Simulation summary

compound	symmetry	system	functional	result
GeSi6C	P3m1	+1.5% isotropic strain within the (0001) plane	LDA	lowest optical phonon frequency at Γ (imaginary shown as negative) 67.63 cm⁻¹
Ga3Rh2Pd	P4/mmm	-	PET-OMat-S (machine-learned potential)	lowest optical phonon frequency at Γ (imaginary shown as negative) 58.83 cm⁻¹
YIn3Sb2Se6	Cm	-	r²SCAN	lowest optical phonon frequency at Γ (imaginary shown as negative) 36.97 cm⁻¹
InK2F5	P4/mmm	-	PBEsol	lowest optical phonon frequency at Γ (imaginary shown as negative) -74.78 cm⁻¹; relative permittivity εr (electronic contribution, averaged over directions) 1.948; direction-averaged n(0) 1.396; birefringence (ne − no) 0.033